formula	symmetry	system	functional	remark	result
tetragonal Nb₄BaO₆	P4/mmm	dilute Al solute	r²SCAN	it replaces Nb; with a chemical potential of -0.21 eV for the replaced atom	solution energy relative to the elemental solute -0.29 eV
beta-V₃S	-	dilute Cu solute	r²SCAN	it replaces S; with a chemical potential of -2.64 eV for the replaced atom	solution energy relative to the elemental solute 0.22 eV
hexagonal GaRhTh	P6̄2m	dilute Mn solute	r²SCAN	it replaces Rh; with a chemical potential of -1.51 eV for the replaced atom	solution energy relative to the elemental solute 0.15 eV
cubic IrBaP	P2₁3	dilute Pd solute	r²SCAN	it replaces Ir; with a chemical potential of -0.79 eV for the replaced atom	solution energy relative to the elemental solute -1.09 eV
antiperovskite AlTi₃N	-	dilute Cu solute	r²SCAN	it replaces Al; with a chemical potential of -0.78 eV for the replaced atom	solution energy relative to the elemental solute -0.34 eV
Pt	-	dilute Mo solute	r²SCAN	it replaces Pt	solution energy relative to the elemental solute -1.79 eV; enthalpy of dissolution per solute atom at saturation 0.14 eV; solute relaxation volume -0.3 Å³ per solute atom; maximum binding energy between the solute and a neighbouring vacancy -0.11 eV
TiNiSi-type CoMnSi	-	dilute As solute	r²SCAN	it replaces Si; with a chemical potential of -0.52 eV for the replaced atom	solution energy relative to the elemental solute 0.13 eV
D019 PtCo₃	-	dilute Sb solute	r²SCAN	it replaces Pt; with a chemical potential of -0.47 eV for the replaced atom	solution energy relative to the elemental solute 0.76 eV
hexagonal Mn₃Ge	P6₃/mmc	dilute Al solute	r²SCAN	it replaces Ge; with a chemical potential of -0.48 eV for the replaced atom	solution energy relative to the elemental solute -0.68 eV
SrRu2P2	I4/mmm	dilute Mg solute	r²SCAN	it replaces Sr; with a chemical potential of -2.7 eV for the replaced atom	solution energy relative to the elemental solute -0.04 eV
hexagonal V₅Si₃	-	dilute Fe solute	r²SCAN	it replaces V; with a chemical potential of -0.6 eV for the replaced atom	solution energy relative to the elemental solute 0.23 eV
AlB2-type YSi₂	-	dilute Ba solute	r²SCAN	it replaces Y; with a chemical potential of -1.93 eV for the replaced atom	solution energy relative to the elemental solute -0.48 eV
Nb	-	dilute Ti solute	r²SCAN	it replaces Nb	solution energy relative to the elemental solute 0.11 eV; enthalpy of dissolution per solute atom at saturation 0.11 eV; solute relaxation volume -0.9 Å³ per solute atom; maximum binding energy between the solute and a neighbouring vacancy 0.17 eV
Cu2Sb-type MnAlGe	P4/nmm	dilute P solute	r²SCAN	it replaces Ge; with a chemical potential of 0.0 eV for the replaced atom	solution energy relative to the elemental solute -0.41 eV
tetragonal NbP	I4₁md	dilute P-site N	r²SCAN	with a chemical potential of -1.6 eV for the replaced atom	solution energy relative to the elemental solute -0.22 eV
B1 ScS	-	dilute Sc-site Nb	r²SCAN	with a chemical potential of -0.95 eV for the replaced atom	solution energy relative to the elemental solute 1.81 eV
orthorhombic GaNb₃C	Cmcm	dilute Cu solute	r²SCAN	it replaces Ga; with a chemical potential of -1.14 eV for the replaced atom	solution energy relative to the elemental solute 0.17 eV
monoclinic PtNi₃Si₄	P2₁/m	dilute Nb solute	r²SCAN	it replaces Pt; with a chemical potential of -1.3 eV for the replaced atom	solution energy relative to the elemental solute 0.26 eV
δ-WN	P6̄m2	dilute N-site O	r²SCAN	with a chemical potential of -0.94 eV for the replaced atom	solution energy relative to the elemental solute -1.11 eV
Pu2C3-type Y₂C₃	-	dilute As solute	r²SCAN	it replaces C; with a chemical potential of -0.32 eV for the replaced atom	solution energy relative to the elemental solute 0.32 eV
Cr	Im-3m	dilute Cu solute	r²SCAN	it replaces Cr	solution energy relative to the elemental solute 0.97 eV; enthalpy of dissolution per solute atom at saturation 0.97 eV; solute relaxation volume 2.9 Å³ per solute atom; solute magnetic moment 0.3 μB